Computed values

lithium europium yttrium oxide (Li$_2$EuYO$_4$) (P2$_1$) was studied in r²SCAN, where its unit-cell volume (16 atoms) equals 214.1 Å³.
manganese palladium germanide (MnPd$_7$Ge$_2$) (I4/mmm) was studied in r²SCAN, where its unit-cell volume equals 315.8 Å³ and its number of atoms in the cell equals 20.
Pb$_6$SeS$_3$Te$_2$ (C2) was studied in HSE, where its unit-cell volume equals 712.9 Å³, its number of formula units Z equals 2 and its volume per atom equals 29.70 Å³.
Within GGA-PBEsol, RbPbGeO$_3$F (P$\bar{6}$m2) is found to have a unit-cell volume of 138.4 Å³, a number of atoms in the cell of 7 and a volume per atom of 19.77 Å³.
Ba3Ti2SnO9 (Pmm2) was studied in SevenNet-0 (machine-learned potential), where its unit-cell volume (15 atoms) equals 208.4 Å³.
AgAsS2 (P-1) was studied in GGA-PBEsol, where its unit-cell volume equals 519.1 Å³ and its number of formula units Z equals 6.
Within GGA-PBEsol, the Nb-V-Co-Au compound Nb$_5$VCoAu (Pmm2) is found to have a unit-cell volume of 128.3 Å³ and a number of formula units Z of 1.
barium gold germanide (Ba$_4$Au$_3$Ge$_{20}$) (Pm$\bar{3}$n) was studied in r2SCANh, where its unit-cell volume equals 1265 Å³ and its number of atoms in the cell equals 54.
the Fe-Pt compound Fe$_7$Pt (I4/mmm) was studied in vdW-DF2, where its unit-cell volume (Z = 2) equals 211.4 Å³ and its volume per atom equals 13.21 Å³.
CrPSeS3 (C2/m) was studied in r2SCAN+rVV10, where its unit-cell volume (24 atoms) equals 501.6 Å³ and its volume per atom equals 20.90 Å³.
palmierite-type Sr$_3$P$_2$O$_8$ was studied in LAK, where its unit-cell volume (hexagonal axes, 39 atoms) equals 506.4 Å³.
Li$_2$CdGeSe$_2$Te$_2$ (Aem2) was studied in GGA-PBEsol, where its unit-cell volume (32 atoms) equals 877.8 Å³ and its volume per atom equals 27.43 Å³.
gallium aluminum nitride (GaAl$_2$N$_3$) (Immm) was studied in DFT-LDA, where its unit-cell volume (Z = 2) equals 101.7 Å³.
the Sc-Ni-Be compound ScNiBe$_2$ (Cmcm) was studied in GGA-PBE, where its unit-cell volume equals 202.7 Å³ and its number of formula units Z equals 4.
AlAsO4 (I-4) was studied in r2SCAN+rVV10, where its unit-cell volume (12 atoms) equals 188.9 Å³.
Within GGA-PBEsol, the Ag-Y-Zn compound AgYZn$_4$ (P6/mmm) is found to have a unit-cell volume of 102.1 Å³ and a number of formula units Z of 1.